Computed values

- AuZn3 (space group R-3m): DFT-PBEsol unit cell volume (hexagonal axes) 178.9 Å³, number of atoms in the cell 12